First-principles data

r2SCAN+U+rVV10 shifted to the HSE06 gap predicts that Rb3Na3MnBr8 (space group R-3m) has an ordinary refractive index at 589 nm of 1.69 and a refractive index along the c axis at 589 nm of 1.70.

r2SCAN shifted to the HSE06 gap gives monoclinic sodium lithium osmium oxide Na4LiOsO6 (space group C2/m) a nb(589 nm) of 0.94, a refractive index at 589 nm for light polarized at 3° to a of 1.85 and a refractive index approximately perpendicular to (001) at a wavelength of 589 nm of 2.21.

r2SCAN+rVV10 shifted to the HSE06 gap gives orthorhombic potassium mercury iodide KHgI3 (space group Pna21) a real part of the refractive index for E ∥ a at 589 nm of 2.15, a nb(589 nm) of 2.29 and a refractive index along the c axis at 589 nm of 2.23.

r2SCAN+U shifted to the HSE06 gap gives Li6MnFe2O6 (space group C2/m) a nb(589 nm) of 1.89, an index of refraction at 589 nm for light polarized 23° from the c-axis of 1.91 and a refractive index at 589 nm for light polarized at 42° to a of 1.92.

r2SCAN+rVV10 shifted to the HSE06 gap gives Rb6SeBr2Cl2 (space group C2/m) a nb(589 nm) of 1.65, a refractive index n for 589 nm light polarised nearly normal to the b–c plane of 1.70 and an index of refraction at 589 nm for light polarized 4° from the c-axis of 1.71.

r2SCAN shifted to the HSE06 gap predicts that monoclinic Pb5TeO8 (space group P21/c) has an index of refraction at 589 nm for light polarized 4° from the c-axis of 2.37, a nb(589 nm) of 2.38 and a refractive index n for 589 nm light polarised nearly normal to the b–c plane of 2.40.

r2SCAN+rVV10 shifted to the HSE06 gap predicts that monoclinic AsTe2 (space group P21) has a nb(589 nm) of 4.55, a refractive index at 589 nm for light polarized at 33° to a of 5.47 and an index of refraction at 589 nm for light polarized 18° from the c-axis of 6.24.

r2SCAN shifted to the HSE06 gap with spin–orbit coupling gives rhombohedral potassium calcium neptunium oxide KCa2NpO6 (space group R3) an ordinary refractive index at 589 nm of 1.98 and a refractive index along the c axis at 589 nm of 1.95.